First-principles data

DFT (LDA) gives Al$_3$MgO (Pm$\bar{3}$m, no. 221) (remark: doubtful: the cell is unstable against strain in DFT) an elastic stiffness constant C$_{11}$ of 43.87 GPa, an elastic stiffness constant C$_{12}$ of 80.73 GPa and an elastic stiffness constant C$_{44}$ of -77.71 GPa.
r²SCAN with HSE06 band edges predicts that In-site Mn in ordered In$_{0.25}$Al$_{0.75}$N (Cm, no. 8) has a no. of unpaired e⁻ (charge +2) of 2, a no. of unpaired e⁻ (charge +1) of 3, a no. of unpaired e⁻ (charge 0) of 4 and a no. of unpaired e⁻ (charge -1) of 5.
DFT-r2SCAN gives Cu$_5$PtPd$_2$ (I4/mmm, no. 139) an enthalpy of formation of -0.1 eV atom⁻¹.
r²SCAN+rVV10 shifted to the HSE06 gap predicts that PaMnBa$_2$S$_5$ (Cmc2$_1$, no. 36) has a refractive index extrapolated to infinite wavelength of 2.28, a high-frequency dielectric constant ε$_∞$ of 5.19, a refractive index n (λ = 589 nm) of 2.38, a long-wavelength birefringence of 0.099, a birefringence Δn at 589 nm of 0.152 and a threshold energy for direct absorption of 1 per micrometer of 1.98 eV.
HSEsol gives CuTaTi (100) (P4/nmm, no. 129) (9.5 Å slab) a calculated bandgap energy of 0.0 eV.
r²SCAN+rVV10 gives amorphous Zr$_{0.44}$Hf$_{0.37}$Ta$_{0.19}$O$_{2.095}$ (remark: a learned potential made the glass) a ρ of 7.570 g/cm3, a Young modulus of 134.246 GPa, a mean coordination of the cations of 6.435, a mean bond length of 2.101 Å and an E$_{form}$ of -3.557 eV atom⁻¹.
DFT-PBEsol gives Rh$_3$Nb$_2$Mg (P4/mmm, no. 123) a bulk modulus B$_0$ of 180 GPa.
r²SCAN+SOC gives valence-band holes in pre-perovskite TiPbO$_3$ a S (900 K, doping 1e+18 cm⁻³) of 782 uV/K, a S (900 K, doping 1e+19 cm⁻³) of 584 uV/K, a S (900 K, doping 1e+20 cm⁻³) of 389 uV/K and a S (900 K, doping 1e+21 cm⁻³) of 208 uV/K.
r²SCAN+rVV10 gives P3121 GaAsO4(0001) on R-3 CrCl3(0001) a W$_{sep}$ of 0.16 J/m² and a d$_{min}$ (film–substrate) of 2.74 Å.
DFT-r2SCAN gives shandite-type Tl$_2$Ni$_3$S$_2$ (0001) (top layer half a layer of Tl, then S) an average surface stress (f$_{xx}$ + f$_{yy}$)/2 (positive in tension) of 1.4 N/m.
DFT-r2SCAN predicts that CeMg2Si2-type Pd$_2$BaAs$_2$ has an RMS Fermi speed of 0.79 ×10⁶ m/s, a ħω_ln of 9.5 meV, a λ-weighted rms phonon frequency √⟨ω²⟩ of 13 meV, an EPC constant λ × second moment of the phonon energy ⟨ω²⟩ of 70 meV², an energy below which phonons contribute 50% of the EPC constant λ of 8.7 meV and a ħω_max of 29 meV.
DFT-r2SCAN predicts that Y2Ag3Zn (Pmm2) has an unscreened plasma frequency of 4.50 eV, an RMS Fermi velocity of 5.05 ×10⁵ m/s, an interconnect figure of merit ρλ of 13.4 ×10⁻¹⁶ Ω m², a minimum plasma frequency of 4.01 eV, a maximum plasma frequency of 5.05 eV and a resistivity scaling figure of merit ρλ for the best axis of 11.6 ×10⁻¹⁶ Ω m².